Calculated properties

orthorhombic YAlC in Cmcm, No. 63 by r2SCAN => cell volume (12 atoms) 214.9 Å³
tetragonal PbZnTe2 in I4/mcm, No. 140 by LDA => cell volume 431.6 Å³, number of atoms in the cell 16, volume per atom 26.98 Å³
tetragonal PbSiO4 in I41/amd, No. 141 by HSE06 => cell volume 275.0 Å³, number of atoms in the cell 24
Sr2AlNbO6 in I4/m by PBEsol => cell volume (20 atoms) 234.0 Å³
orthorhombic Na2Pd3O4 in Immm, No. 71 by HSE06 => cell volume (Z = 2) 219.7 Å³
Ni3AuIn8 in Ibam by HSE06 => cell volume (Z = 4) 929.4 Å³
monoclinic Zn2Ga4Se5S3 in P21, No. 4 by r²SCAN+rVV10 => cell volume (28 atoms) 626.6 Å³, volume per atom 22.38 Å³
tetragonal MnCoGa2 in P4/mmm, No. 123 by r2SCAN => cell volume 52.24 Å³, number of atoms in the cell 4, volume per atom 13.06 Å³
tetragonal Li2HfZrSb2 in P-4m2, No. 115 by r²SCAN+rVV10 => cell volume (6 atoms) 140.4 Å³, volume per atom 23.40 Å³
rhombohedral Au8AgZn6 in R-3, No. 148 by PBEsol => cell volume (hexagonal axes) 756.2 Å³, number of formula units Z 3, volume per atom 16.80 Å³
Ruddlesden-Popper barium orthoplumbate in I4/mmm, No. 139 by SevenNet-0 (machine-learned potential) => cell volume (14 atoms) 259.6 Å³
rhombohedral CdHfF6 in R-3, No. 148 by PET-OMat-S (machine-learned potential) => cell volume (hexagonal axes, Z = 3) 459.8 Å³, volume per atom 19.16 Å³
monoclinic Li2ZnScInSe4S in Cm, No. 8 by PBEsol => cell volume (20 atoms) 485.1 Å³
cubic Rb(ClO4)Ne in F-43m, No. 216 by r2SCAN => cell volume 447.7 Å³, number of atoms in the cell 28
wurtzite ZnTe in P63mc by PBE+D3(BJ) => cell volume 111.9 Å³, number of atoms in the cell 4
orthorhombic Ca2FeO3 in Immm, No. 71 by LDA => cell volume (Z = 2) 138.5 Å³